We ran DD-PBE0 on CdZnHgMgTe<sub>4</sub> (Cm) (-3% biaxial strain parallel to (010), zero out-of-plane strain) and found that its calculated smallest direct gap is 1.457 eV. We ran r²SCAN and HSE06 on Zn<sub>2</sub>CuF<sub>6</sub> (P4<sub>2</sub>/mnm) and found that its high-frequency dielectric constant is 2.38, its ionic part of the relative permittivity is 4.81, its optical refractive index is 1.54, its birefringence is 0.012, its sub-bandgap reflectance is 0.046 and its electronic contribution to the polarizability is 7.70 Å³ per formula unit. When a-Ge<sub>35</sub>Se<sub>35</sub>Te<sub>30</sub> is calculated with r²SCAN+rVV10 (remark: a learned potential made the glass), the ρ is 4.846 g cm⁻³, the elastic modulus is 20.564 GPa, the ⟨CN⟩ is 2.717, the mean nearest-neighbour bond distance is 2.511 Å and the formation energy relative to the pure elements is -0.079 eV atom⁻¹. We ran r2SCAN on La2Ni3AuGa4 (P-4m2) and found that its 5d-projected electron count per La site in the occupied bands is 2.2, its occupied La 5d band center relative to the Fermi level is -2.52 eV, its 4f-projected electron count per La site in the occupied bands is 0.2, its occupied La 4f band center relative to the Fermi level is -1.62 eV, its 3d-projected electron count per Ni site in the occupied bands is 8.9 and its occupied Ni 3d band center relative to the Fermi level is -1.68 eV. We ran r2SCAN on CaGeIrO<sub>6</sub> (P-31c) and found that its root-mean-square displacement of Ca along one axis at 298 K is 0.082 Å, its root-mean-square displacement of Ge along one axis at 298 K is 0.067 Å, its root-mean-square displacement of Ir along one axis at 298 K is 0.061 Å and its root-mean-square displacement of O along one axis at 298 K is 0.081 Å. We ran HSE06 with r²SCAN's spin-orbit shift on a bilayer with HfS<sub>2</sub> on top of SnSe<sub>2</sub> and found that its calculated band gap E<sub>g</sub> of SnSe<sub>2</sub> is 1.45 eV and its calculated band gap E<sub>g</sub> of HfS<sub>2</sub> is 2.01 eV. When Y3Zn4Sn2 (C2/m) is calculated with r2SCAN, the 5p-projected electron count per Sn site in the occupied bands is 3.6 and the occupied Sn 5p band center relative to the Fermi level is -2.42 eV. We ran r2SCAN on half-Heusler BiRhTi and found that its elastic modulus c<sub>11</sub> is 201 GPa, its elastic modulus c<sub>12</sub> is 106 GPa and its elastic modulus c<sub>44</sub> is 44.5 GPa. When NbTiGe<sub>2</sub>Si<sub>2</sub> (C2) is calculated with MACE-MPA-0 (machine-learned potential), the volume per atom is 15 Å3/atom. We ran r2SCAN on Rb<sub>4</sub>SeTe (R-3m) ((11-20) biaxial strain, ε = -2.4%) and found that its volume per atom is 47 Å3/atom. When PtMgSrGe<sub>2</sub> (I-4m2) ((001) biaxial strain, ε = +2.25%) is calculated with PBEsol, the lowest q = 0 optical phonon frequency ν<sub>opt</sub> (minus sign if imaginary) is 61.66 cm^-1. We ran r²SCAN with HSE06 band edges on the point defect Vac<sub>Bi</sub> in BiB<sub>2</sub>O<sub>4</sub>F (P3<sub>2</sub>) (remark: further charges may be stable) and found that its number of unpaired electrons per defect of charge +2 is 1, its number of unpaired electrons per defect of charge +1 is 0.00, its number of unpaired electrons per defect of charge 0 is 1, its number of unpaired electrons per defect of charge -2 is 1 and its number of unpaired electrons per defect of charge -3 is 0.00. When brookite-type TiO<sub>2</sub> (001) covered by CuPd (110) is calculated with r²SCAN+rVV10 (remark: this method failed a lab check: a work of adhesion's change between two substrates), the ideal work of separation is 1.20 J/m2, the min(W<sub>sep</sub>, 2γ_metal) is 1.20 J/m2 and the contact angle θ is 113 deg. We ran r²SCAN+U on the WCoSr<sub>2</sub>O<sub>6</sub>(1-10) surface (P-1) (terminated by half a layer of Co, with SrO<sub>2</sub> beneath, from the bulk band edges) and found that its surface ionisation energy is 4.5 eV. When La<sub>6</sub>AsSe<sub>3</sub>S<sub>2</sub> (C2/m) is calculated with r²SCAN+rVV10, the compression modulus is 78 GPa. When electron carriers in AlRbAs<sub>2</sub>O<sub>7</sub> (P-1) is calculated with HSE06 with spin–orbit coupling, the absolute Seebeck coefficient S(T = 300 K) at doping level N = 1e+18 cm⁻³ is -398 μV/K, the absolute Seebeck coefficient S(T = 300 K) at doping level N = 1e+19 cm⁻³ is -208 μV/K and the absolute Seebeck coefficient S(T = 300 K) at doping level N = 1e+20 cm⁻³ is -66 μV/K. We ran HSE06 on Ti<sub>4</sub>GaSe<sub>8</sub> (R-3m) and found that its calculated energy band gap is 0.0 eV. We ran r²SCAN shifted to the HSE06 gap on NbYSr<sub>2</sub>O<sub>6</sub> (Fm-3m) and found that its refractive index in the long-wavelength limit is 1.99, its high-frequency dielectric constant is 3.98, its RI at 589 nm is 2.04, its Abbe number is 31, its energy at which direct absorption first reaches 1 per micrometre is 4.86 eV and its calculated absorption onset relative to the band gap is 0.33 eV. We ran r²SCAN+rVV10 on CdIBr (P3m1) and found that its principal EFG component V<sub>zz</sub> at the Br site is -8.57 ×10²¹ V/m², its Br-site field-gradient asymmetry parameter is 0.00, its Br quadrupolar coupling magnitude is 64.0 MHz and its maximum bromine nuclear quadrupole resonance (NQR) frequency is 32.0 MHz. When Fr<sub>4</sub>As<sub>2</sub>S<sub>5</sub> (Cm) is calculated with r²SCAN+rVV10, the NN As–S separation is 2.22 Å and the NN Fr–S separation is 3.42 Å. When InNaRb<sub>2</sub>O<sub>3</sub> (Cmme) is calculated with r2SCAN, the E<sub>form</sub> is -1.6 eV atom⁻¹. When FeLiGeO<sub>4</sub> (Imma) is calculated with r²SCAN+U, the E<sub>hull</sub> is 20 meV per atom and the mass density is 4.65 g cm⁻³. When AuNb<sub>4</sub>C<sub>2</sub>As (P-6m2) is calculated with r2SCAN, the N_4d(E<sub>F</sub>) of Nb in states/(eV·Nb atom) is 0.49, the N_5d(E<sub>F</sub>) of Au in states/(eV·Au atom) is 0.15, the N_2p(E<sub>F</sub>) of C in states/(eV·C atom) is 0.057, the N_4s(E<sub>F</sub>) of As in states/(eV·As atom) is 0.013 and the N_4p(E<sub>F</sub>) of As in states/(eV·As atom) is 0.15. We ran r2SCAN on MoSrC (Pmmn) and found that its volume per atom is 22 Å3/atom. When SnPtCa (F-43m) is calculated with r2SCAN, the hyperbolic bandwidth is 0.00 eV, the chroma in the L*a*b* color space is 22, the lightness index L* is 64, the a* value is 22, the b* color value (+ yellow, − blue) is -3 and the minimum plasma energy over polarizations is 5.18 eV. When Ta<sub>2</sub>MgSr<sub>3</sub>O<sub>9</sub> (P-3m1) is calculated with r²SCAN, of the electrons alone, at long wavelengths, the birefringence is 0.023 and the optical refractive index is 2.006. We ran r²SCAN+rVV10 on a-Ge<sub>24</sub>Se<sub>54</sub>Te<sub>22</sub> (remark: a learned potential made the glass; its conductivities tend to be high) and found that its minimum thermal conductivity κ<sub>min</sub> at 300 K from the Cahill model is 0.24 W m⁻¹ K⁻¹, its high-temperature amorphous limit of thermal conductivity (Cahill–Pohl) is 0.24 W m⁻¹ K⁻¹, its P-wave velocity V<sub>P</sub> is 2.12 km/s and its shear wave speed is 1.15 km/s. When the Al<sub>C</sub>-Mg<sub>C</sub> associate in C (Fd-3m) is calculated with HSE06, the pair binding energy for Fermi level at the valence band maximum (positive means attraction) is 3.83 eV, the pair binding energy for Fermi level in the middle of the gap (positive means attraction) is 3.26 eV, the pair binding energy for Fermi level at the conduction band minimum (positive means attraction) is -1.78 eV and the pair binding energy for neutral defects (positive means attraction) is 4.40 eV. We ran r²SCAN-L on the Al<sub>2</sub>Ni<sub>2</sub>Sc(100) surface (P4/nmm) (3.8 Å thick film) (remark: doubtful: it includes the strain energy of another functional's geometry) and found that its γ<sub>surf</sub> is 1.5 J/m2. When YLa<sub>3</sub>K<sub>4</sub>S<sub>8</sub> (R-3m) is calculated with r²SCAN+rVV10, the principal EFG component V<sub>zz</sub> at the La site is 6.29 ×10²¹ V/m², the La-site field-gradient asymmetry parameter is 0.24, the La quadrupolar coupling magnitude is 31.3 MHz, the maximum lanthanum nuclear quadrupole resonance (NQR) frequency is 6.68 MHz, the principal EFG component V<sub>zz</sub> at the Y site is 1.85 ×10²¹ V/m² and the Y-site field-gradient asymmetry parameter is 0.00. When a neutral Cu vacancy in ZrRhCuSi2 (I-4m2) (25-atom cell, from the pure elements) is calculated with HSE06 (remark: doubtful: it includes the strain energy of another functional's geometry), the formation energy E<sub>f</sub> is 0.8 eV. We ran r²SCAN+rVV10 on Bi<sub>3</sub>GaBa (Pmn2<sub>1</sub>) and found that its principal EFG component V<sub>zz</sub> at the Ba site is 4.79 ×10²¹ V/m², its Ba-site field-gradient asymmetry parameter is 0.05, its Ba quadrupolar coupling magnitude is 27.3 MHz, its maximum barium nuclear quadrupole resonance (NQR) frequency is 13.7 MHz, its principal EFG component V<sub>zz</sub> at the Ga site is -2.72 ×10²¹ V/m² and its Ga-site field-gradient asymmetry parameter is 0.68.